| Compound | Space group | Method | Result |
|---|---|---|---|
| InAlP2 | P3m1 | DFT (r2SCAN) | volume of the unit cell 92.13 Å³; number of formula units Z 1 |
| ScGaO3 | R3c | PET-MAD-S 1.6+D3(BJ) (machine-learned potential) | volume of the unit cell (hexagonal axes, Z = 6) 316.6 Å³ |
| chalcopyrite CuAlS2 | - | DFT (LDA) | volume of the unit cell (Z = 4) 281.6 Å³ |
| Eu2CuAsF2 | R3m | DFT (r2SCAN) | volume of the unit cell (hexagonal axes, Z = 3) 338.9 Å³; volume per atom 18.83 Å³ |